We ran PBEsol+DMFT on V<sub>5</sub>Te<sub>4</sub> (I4/m, no. 87) ([001], [110] shear strain component = +2.25%) and found that its max. long-lived d moment (PM state) is 0.514 μB, its maximum short-time (τ = 0) d-shell moment is 1.938 μB and its quasiparticle mass renormalization is 1.697.
We ran r²SCAN shifted to the HSE06 gap on Tl<sub>3</sub>Sc<sub>2</sub>CrS<sub>6</sub> (C2/m, no. 12) and found that its calculated energy difference ΔE (absorption onset minus band gap) is 0.87 eV, its direct optical absorption onset E<sub>onset</sub> at 10 μm⁻¹ is 2.69 eV, its α<sub>dir</sub>(589 nm) is 3.3 per μm and its η<sub>max</sub> of an ideal 0.5 μm thick solar cell (direct transitions only) is 15.8 %.
We ran r2SCAN on Ca<sub>2</sub>MgPd<sub>3</sub>Ga<sub>4</sub> (P-4m2, no. 115) and found that its spectral width of the indefinite-permittivity range is 0.00 eV and its absorptive part ε<sub>2</sub> of the interband dielectric function averaged from 800 to 2500 nm is 38.
We ran r2SCAN on VNi<sub>7</sub>As<sub>2</sub> (I4/mmm, no. 139) and found that its elastic constant C<sub>11</sub> is 236 GPa, its elastic constant C<sub>12</sub> is 150 GPa, its elastic constant C<sub>13</sub> is 164 GPa, its elastic constant C<sub>33</sub> is 241 GPa, its elastic constant C<sub>44</sub> is 103 GPa and its elastic constant C<sub>66</sub> is 88.3 GPa.
We ran r2SCAN on BaAg<sub>2</sub>BSe<sub>4</sub> (I-42m, no. 121) and found that its average QTAIM atomic volume of Ag is 22.1 Å³, its average QTAIM atomic volume of Ba is 25.9 Å³, its average QTAIM atomic volume of B is 6.6 Å³ and its average QTAIM atomic volume of Se is 28.0 Å³.
When CsZnMoF<sub>6</sub> (Imma, no. 74) is calculated with r²SCAN+U, the average volume per atom is 16.9 Å³ per atom.
We ran r²SCAN+rVV10 on tetragonal Cs<sub>2</sub>HgO<sub>2</sub>(110) on an orthorhombic Bi<sub>2</sub>GeO<sub>5</sub>(100) substrate and found that its ideal work of separation (W<sub>sep</sub>) is 0.85 J/m2, its shortest distance across the interface is 2.19 Å and its interface dipole potential is -2.28 eV.
When Te3Se (Im-3m) is calculated with r²SCAN+rVV10, the N_5s(E<sub>F</sub>) of Te in states/(eV·Te atom) is 0.029, the N_5p(E<sub>F</sub>) of Te in states/(eV·Te atom) is 0.50 and the N_4p(E<sub>F</sub>) of Se in states/(eV·Se atom) is 0.46.
We ran r²SCAN+rVV10 on Y<sub>5</sub>GeSe<sub>5</sub> (C2/m, no. 12) and found that its product of resistivity and electron mean free path along the least favourable axis is 47.5 ×10⁻¹⁶ Ω m².
When Nb<sub>2</sub>MoAl<sub>12</sub> (Cm, no. 8) is calculated with TM, the D(E) averaged from about 0.4 eV below to about 0.4 eV above E<sub>F</sub> is 0.451 states/eV per atom.
When AuP (Imma, no. 74) is calculated with r2SCAN, the bulk modulus B is 49 GPa.
When TiSn<sub>2</sub> (P4/mmm, no. 123) is calculated with r2SCAN, the magnetic moment per atom is 0.00 μ_B/atom.
We ran r²SCAN+rVV10 on AgRuBrCl6 (P1) and found that its average electron effective mass is 2.30 m0.
We ran HSE06 on WPt3 (P63/mmc) and found that its lowest zone-center optical phonon frequency (negative if imaginary) is 72.78 cm^-1.
We ran r2SCAN on WCuAl<sub>2</sub> (Cmmm, no. 65) and found that its density of electronic states at ε<sub>F</sub> is 0.36 per eV per atom.
We ran r2SCAN on ScCr<sub>4</sub>C<sub>4</sub> (I4/m, no. 87) (+1% uniaxial deformation along [110], cell otherwise fixed) and found that its average distance from each atom to its closest neighbor is 1.964 Å, its minimum distance from C to its nearest neighbors is 1.892 Å and its d<sub>max</sub> from C to its first coordination shell is 1.955 Å.
We ran PET-MAD-S 1.6 (machine-learned potential) on neutral antisite Sb on the P sublattice (Sb<sub>P</sub>) in Al<sub>5</sub>PSb<sub>4</sub> (Imm2, no. 44) (70-atom supercell, elemental reference states) and found that its E<sub>form</sub> is 0.64 eV.
We ran r2SCAN on a neutral S vacancy in BaLa2ZnS5 (I4/mcm) (site 4c at 0 0 0, S-rich) and found that its defect formation energy (no ionic relaxation) is 4.40 eV.
When NiAs-type NbS (P63/mmc) is calculated with r²SCAN+rVV10, the D(E) averaged from about 0.2 eV below to about 0.2 eV above E<sub>F</sub> is 0.666 states/eV per atom and the average Fermi velocity is 5.443 10⁵ m/s.
We ran r²SCAN+rVV10 on cubic PbS(100) on a cubic antiperovskite Ca<sub>3</sub>PN(100) substrate and found that its ideal work of separation (W<sub>sep</sub>) is 0.99 J/m2 and its shortest distance across the interface is 2.16 Å.
When a (110) slab of Mg<sub>3</sub>Ir<sub>2</sub>Ag (P4/mmm, no. 123) (6.7 Å thick film) is calculated with MS-PBEl (remark: doubtful: it includes the strain energy of another functional's geometry), the surface energy is 1.62 J/m2.
When PtNi<sub>2</sub>Si (I4/mcm, no. 140) is calculated with r2SCAN, the a is 5.056 Å, the c lattice constant is 7.480 Å, the volumetric mass density is 11.83 g/cm³ and the average distance from each atom to its closest neighbor is 2.361 Å.
We ran r²SCAN+U on elpasolite Rb<sub>2</sub>NaCrF<sub>6</sub> and found that its average QTAIM atomic volume of Rb is 23.2 Å³, its average QTAIM atomic volume of Na is 7.8 Å³, its average QTAIM atomic volume of Cr is 7.4 Å³ and its average QTAIM atomic volume of F is 14.4 Å³.
We ran GLLB-SC on H<sub>3</sub>GaNF<sub>3</sub> (Aem2, no. 39) (+1.5% biaxial strain parallel to (010)) and found that its average electron effective mass is 0.61 m0.